Computed values

## AsSiV (P4/nmm)
r²SCAN results
L* (CIELAB colour): 77
CIELAB a* (+ red, − green): -1
CIELAB yellow-blue coordinate b*: -2
CIELAB chroma: 2

## FeO₈Se₂Tl (R3̄)
r2SCAN+U results
Se 4p PDOS per atom integrated over occupied states: 1.4
mean energy of the filled selenium 4p states measured from the valence band edge: -5.65 eV
O 2p PDOS per atom integrated over occupied states: 4.9
mean energy of the filled oxygen 2p states measured from the valence band edge: -2.58 eV

## Bi₂NiO₆Tl (R3)
r2SCAN+U shifted to the HSE06 gap results
RI (long-wavelength limit): 2.79
high-frequency relative permittivity: 7.79
refractive index at 589 nm: 2.84
zero-frequency electronic birefringence Δn(0): 0.119
birefringence Δn at 589 nm: 0.569
energy at which direct absorption first reaches 1 per micrometre: 1.18 eV

## As₄Sr₃ (Fdd2), arsenic-site silicon, 16b position, fractional coordinates 0.09, 0.5, 0.0, optimal growth conditions for forming the defect
r2SCAN+rVV10 with HSE06 band edges results
formation energy (charge +1, Fermi level at VBM): 1.39 eV
formation energy (charge 0, Fermi level at VBM): 1.60 eV
formation energy (charge -1, Fermi level at VBM): 2.22 eV

## CoNiZr₂ (Amm2)
r²SCAN results
net spin moment: 0.00 μB per atom

## KMnF₄·H₂O (C2/c)
r2SCAN+U results
mean-field estimate of the ordering temperature: 43 K
Curie–Weiss temperature: -40 K
spin-wave bandwidth: 5.6 meV

## LaBO3 (Pnma)
HSE06 results
calculated minimum direct band gap: 6.70 eV
ρ: 5.31 g/cm3
E_hull (compound itself excluded from the hull): -62 meV atom⁻¹
experimental value: LaBO3 (high-temperature monoclinic, P21/m): density 5.12 g/cm³ (X-ray density)

## CaCu2SiSe4 (I-42m)
LDA results
lowest zone-center optical phonon frequency (negative if imaginary): 23.92 cm^-1

## Mg₂Pt₂Zn (Immm)
r²SCAN results
interband ε2 at 3 eV: 10
interband ε2 at 5 eV: 6.1

## Ag₃Ba₂In (Cm)
r²SCAN results
C44: 11.8 GPa
C55: 11.6 GPa
C66: 15.6 GPa
C15: 3.2 GPa
C25: 3.5 GPa
C35: 0.0 GPa

## Fm-3m NaCl(100) on P-3m1 AgScSe2(10-10)
r2SCAN+rVV10 results
W_sep: 0.347 J/m2
minimum atom–atom distance between film and substrate: 2.51 Å
interface dipole: -1.87 eV

## Ag₂AlGaO₄ (P3̄m1), conduction electrons
HSE06 + SOC results
S (900 K, doping 1e+18 cm⁻³): -541 μV/K
S (900 K, doping 1e+19 cm⁻³): -344 μV/K
S (900 K, doping 1e+20 cm⁻³): -161 μV/K

## GdO₈Se₂V (P2₁/m), gadolinium-155 Mössbauer spectra
r²SCAN results
average isomer shift relative to the SmPd₃ source: 0.59 mm/s

## Pb₀.₃₈Nb₀.₃₂Bi₀.₃O₁.₆₃ glass
r2SCAN+rVV10 results
remark: a learned potential made the glass
mass density: 6.98 g/cm3

## Co₂Cu₃Se₄ (1 1 1) (P4̄2m)
r²SCAN results
surface energy σ: 0.39 J/m2

## BeO₄Y₂ (Pnma)
r²SCAN results
n-type DOS effective mass: 0.55 m₀
Nc at 300 K: 1e+19 cm^-3
splitting between the lowest and second-lowest conduction bands: 0.38 eV
hole eff. mass: 2.7 m₀
DOS effective mass m*_DOS (holes): 3.1 m₀
valence band effective density of states Nv at 300 K: 1.4e+20 cm^-3